Within r²SCAN, monoclinic CrLiPO4 (P2_1/m) is found to have an energy separation from the first inflection point to the first maximum of 4.0 eV.